First-principles data

According to GGA-PBEsol, Cu3Pt2Co2 (C2/m) has a cell volume of 173.1 Å³ and a number of formula units Z of 2. According to GGA-PBEsol, shandite Sn2Co3S2 has a conventional cell volume (hexagonal axes) of 315.0 Å³ and a number of atoms in the cell of 21. At the PET-MAD-S 1.6 (machine-learned potential) level, PtGe4 (P4/nbm) shows a unit cell volume of 178.8 Å³ and a number of formula units Z of 2. According to r²SCAN, Al2ZrSr2BaO9 (P-3m1) has a unit cell volume (15 atoms) of 184.5 Å³ and a volume per atom of 12.30 Å³. At the r²SCAN level, GaCsSe2 (C2/c) shows a volume of the conventional unit cell (16 atoms) of 559.5 Å³. According to PET-OMat-S (machine-learned potential), InAu4La (F-43m) has a conventional cell volume (24 atoms) of 522.1 Å³ and a volume per atom of 21.75 Å³. At the r²SCAN level, BaSr3Ir4 (Pm) shows a unit cell volume of 228.8 Å³, a number of atoms in the cell of 8 and a volume per atom of 28.60 Å³. At the PET-OMat-S (machine-learned potential) level, SnIn2Mg (Cmmm) shows a unit-cell volume (8 atoms) of 207.0 Å³. At the r²SCAN level, Lu31BiO32(O2)16 (Cm) shows a unit-cell volume (Z = 2) of 2339 Å³. At the r²SCAN level, Al2IrFe (I4/mmm) shows a unit cell volume of 104.6 Å³, a number of formula units Z of 2 and a volume per atom of 13.07 Å³. At the r2SCAN+rVV10 level, BeHg4Se5 (I-4) shows a volume of the unit cell of 519.2 Å³, a number of atoms in the cell of 20 and a volume per atom of 25.96 Å³. At the vdW-DF-cx level, ZnSnN2 (R3m) shows a unit-cell volume (hexagonal axes, 12 atoms) of 163.7 Å³. According to PET-OMAD-S (machine-learned potential), InGa2Sb2Bi (P3m1) has a conventional cell volume (Z = 1) of 189.4 Å³. At the r2SCAN+rVV10 level, CsGeIBr2 (P31) shows a unit cell volume of 563.2 Å³ and a number of formula units Z of 3. At the r2SCAN+U level, PdNiMgO4 (P2/m) shows a cell volume V of 75.32 Å³ and a number of formula units Z of 1. At the r2SCAN+D3(BJ) level, ZnGaSnSb3 (Imm2) shows a unit-cell volume of 362.6 Å³ and a number of atoms in the cell of 12. At the r2SCAN+D3(BJ) level, MoSeTe (P1) shows a volume of the conventional unit cell of 283.1 Å³, a number of atoms in the cell of 12 and a volume per atom of 23.60 Å³. According to r2SCAN+D4, FeGa3 (P42/mnm) has a volume of the conventional unit cell of 245.4 Å³, a number of formula units Z of 4 and a volume per atom of 15.34 Å³. According to MACE-MPA-0 (machine-learned potential), AgCNS (R3m) has a cell volume (hexagonal axes) of 280.4 Å³, a number of formula units Z of 3 and a volume per atom of 23.37 Å³. According to PET-MAD-S 1.6 (machine-learned potential), SrInN (P4/nmm) has a cell volume V (6 atoms) of 125.4 Å³. At the r2SCAN+rVV10 level, Zr2Ba3O7 (I4/mmm) shows a conventional cell volume of 382.3 Å³, a number of formula units Z of 2 and a volume per atom of 15.93 Å³. According to r²SCAN, fergusonite-type TaSmO4 has a conventional cell volume of 309.4 Å³ and a number of atoms in the cell of 24. According to r2SCAN+rVV10, CoTa8 (I4/mmm) has a volume of the unit cell (Z = 2) of 307.6 Å³. At the rVV10 level, HfTe2 (P63/mmc) shows a conventional cell volume of 191.0 Å³ and a number of atoms in the cell of 6. According to PET-OMAD-S (machine-learned potential), Al6P2SbAs3 (Cm) has a conventional cell volume (Z = 2) of 550.6 Å³ and a volume per atom of 22.94 Å³. At the PET-OMat-S (machine-learned potential) level, rhombohedral FeBiO3 (remark: not the ground state) shows a unit cell volume (hexagonal axes, 30 atoms) of 387.9 Å³. At the HSE06 level, Ca2Li2BrCl5 (P1) shows a cell volume (10 atoms) of 245.9 Å³. According to SevenNet-l3i5 (machine-learned potential), PdMo2Si3 (Amm2) has a cell volume (12 atoms) of 168.9 Å³. According to rVV10, C10H8 (P21/c) has a volume of the unit cell (Z = 2) of 332.2 Å³. According to r²SCAN, Cu2Pd6B (Fm-3m) has a volume of the conventional unit cell (Z = 4) of 496.4 Å³. At the r²SCAN level, Pd2NbLi (Fm-3m) shows a unit cell volume (16 atoms) of 243.4 Å³. According to r²SCAN, Mg2PbSeTe2 (Cm) has a cell volume (12 atoms) of 417.6 Å³ and a volume per atom of 34.80 Å³.